A Mg vacancy in MgCdTe2 (space group P-4m2) was studied in HSE06 (remark: further charges may be stable), where its (0/+2) charge transition level above the VBM equals 0.48 eV, its (0/+2) charge transition level below the CBM equals 1.89 eV, its (-2/0) charge transition level above the VBM equals 0.88 eV and its (-2/0) charge transition level below the CBM equals 1.48 eV. A F vacancy in Na3ScF6 (space group P21/c) (Wyckoff 4e, x = 0.15, y = 0.18, z = 0.45) was studied in r²SCAN with HSE06 band edges, where its (0/+1) charge transition level above the VBM equals 7.36 eV, its (0/+1) charge transition level below the CBM equals 1.97 eV, its (-1/0) charge transition level above the VBM equals 8.33 eV and its (-1/0) charge transition level below the CBM equals 1.00 eV. Within r²SCAN+rVV10 with HSE06 band edges, K-site Sr in K2AuP (space group Cmcm) is found to have a (0/+1) charge transition level above the VBM of 1.46 eV and a (0/+1) charge transition level below the CBM of 0.03 eV. Al-site Si in Ba3Al4O9 (space group P-1) (2i Wyckoff site with reduced coordinates (0.26, 0.72, 0.43)) was studied in DD-RSH-CAM (remark: further charges may be stable), where its (0/+1) charge transition level above the VBM equals 6.55 eV and its (0/+1) charge transition level below the CBM equals 0.92 eV. Hf-site Mg complexed with Hf-site Sc in HfO2 (space group Pca21) was studied in r2SCAN, where its (-1/0) charge transition level above the VBM equals 0.20 eV and its (-3/-1) charge transition level above the VBM equals 0.81 eV. Within HSE06, La on the Ca site in Ca2LaNbO6 (space group Pc) (site 2a: 0 0.19 0) (remark: further charges may be stable) is found to have a (0/+1) charge transition level above the VBM of 4.39 eV and a (0/+1) charge transition level below the CBM of 0.71 eV. Within HSE06, Sb-site C in GaAlSb2 (space group P-4m2) is found to have a (-1/0) charge transition level above the VBM of 0.02 eV and a (-1/0) charge transition level below the CBM of 1.08 eV. Ta on Mg's site in corundum-type Mg4Ta2O9 (space group P-3c1) (site 4d at 1/3 2/3 0.31) was studied in HSE06, where its (+2/+3) charge transition level above the VBM equals 4.11 eV, its (+2/+3) charge transition level below the CBM equals 1.93 eV, its (+1/+2) charge transition level above the VBM equals 4.21 eV, its (+1/+2) charge transition level below the CBM equals 1.83 eV, its (0/+1) charge transition level above the VBM equals 5.01 eV and its (0/+1) charge transition level below the CBM equals 1.03 eV. P-site O in gamma-MnP4 (site 4a: 0.2 0.25 0.44) was studied in r²SCAN with HSE06 band edges, where its (-1/0) charge transition level above the VBM equals 1.31 eV and its (-1/0) charge transition level below the CBM equals 0.41 eV. Ti on Ta's site in KNaNdTaO5 (space group P4/nmm) was studied in HSE06 (remark: 4f levels left out), where its (-1/+1) charge transition level above the VBM equals 1.15 eV and its (-1/+1) charge transition level below the CBM equals 3.82 eV. Zr on In's site in In2O3 (space group Pbcn) was studied in r²SCAN with HSE06 band edges (remark: Its formation energy is below zero at every Fermi level, so either the crystal takes up this defect in bulk, or a competing phase that would limit it isn't listed), where its (0/+1) charge transition level above the VBM equals 2.46 eV and its (0/+1) charge transition level below the CBM equals 0.01 eV. Within HSE06, Be-site Li in chalcopyrite BeGeN2 (remark: further charges may be stable) is found to have a (-1/0) charge transition level above the VBM of 0.54 eV and a (-1/0) charge transition level below the CBM of 3.92 eV. Within HSE06, C on Si's site next to a vacancy of Ge in zinc-blende SiGe (space group F-43m) (an ordered alloy) (remark: C_Si–v_Ge(0) can rearrange into a lower defect; C_Si–v_Ge(-1) can rearrange into a lower defect) is found to have a (-1/0) charge transition level above the VBM of 0.43 eV and a (-1/0) charge transition level below the CBM of 0.66 eV. A S vacancy in Ag2HgSnS4 (space group I-42m) was studied in DD-RSH-CAM (remark: further charges may be stable), where its (0/+2) charge transition level above the VBM equals 0.54 eV and its (0/+2) charge transition level below the CBM equals 0.67 eV. Se on Te's site in skippenite (Bi2TeSe2) (space group R-3m) was studied in r²SCAN+rVV10 with HSE06 band edges (remark: Its formation energy is below zero at every Fermi level, so either the crystal takes up this defect in bulk, or a competing phase that would limit it isn't listed), where its (0/+2) charge transition level above the VBM equals 0.06 eV and its (0/+2) charge transition level below the CBM equals 1.13 eV. Ca on the Al site in Ca3Al2As4 (space group C2/c) was studied in r²SCAN with HSE06 band edges, where its (-1/0) charge transition level above the VBM equals 0.01 eV and its (-1/0) charge transition level below the CBM equals 1.72 eV. Al on the Bi site in rhombohedral perovskite BiAlO3 was studied in DD-RSH-CAM (remark: further charges may be stable), where its (-1/0) charge transition level above the VBM equals 4.59 eV and its (-1/0) charge transition level below the CBM equals 0.10 eV. Sb on Te's site in KLaTe2 (space group R-3m) was studied in HSE06, where its (-1/0) charge transition level above the VBM equals 0.82 eV and its (-1/0) charge transition level below the CBM equals 1.38 eV. Within r²SCAN+rVV10 with HSE06 band edges, Se-site F in K4GeSe4 (space group P-43n) (24i Wyckoff site with reduced coordinates (0.1, 0.35, 0.61)) (remark: further charges may be stable) is found to have a (-1/+1) charge transition level above the VBM of 1.88 eV and a (-1/+1) charge transition level below the CBM of 1.36 eV. Interstitial Sc in spinel MgSc2Se4 (space group Fd-3m) was studied in DD-RSH-CAM (remark: further charges may be stable), where its (+2/+3) charge transition level above the VBM equals 1.76 eV, its (+2/+3) charge transition level below the CBM equals 0.72 eV, its (+1/+2) charge transition level above the VBM equals 2.41 eV and its (+1/+2) charge transition level below the CBM equals 0.08 eV. Interstitial Se in YCuSe2 (space group C2/m) was studied in HSE06 (remark: further charges may be stable), where its (-1/0) charge transition level above the VBM equals 1.72 eV, its (-1/0) charge transition level below the CBM equals 0.25 eV, its (-2/-1) charge transition level above the VBM equals 1.89 eV and its (-2/-1) charge transition level below the CBM equals 0.08 eV. Within HSE06, Si on Ga's site in OsGa3 (space group P42/mnm) (site 8j at 0.35 0.35 0.27) is found to have a (0/+1) charge transition level above the VBM of 1.14 eV and a (0/+1) charge transition level below the CBM of 0.01 eV. Within HSE06, Pm on Cu's site in BaCu4S3 (space group Cmcm) (site 8f at 0 0.09 0.52) (remark: further charges may be stable; The perfect crystal gains by a distortion that a defect or a carrier set off in another calculation, so it is probably unstable at 0 K, and these numbers are for the undistorted form; 4f levels left out) is found to have a (+1/+2) charge transition level above the VBM of 0.84 eV, a (+1/+2) charge transition level below the CBM of 0.04 eV, a (0/+1) charge transition level above the VBM of 0.87 eV and a (0/+1) charge transition level below the CBM of 0.01 eV. F on O's site in BiB3O6 (space group Pca21) (site 4a at 0.21 0.31 0.54) was studied in r²SCAN with HSE06 band edges (remark: further charges may be stable), where its (0/+1) charge transition level above the VBM equals 4.19 eV and its (0/+1) charge transition level below the CBM equals 1.18 eV.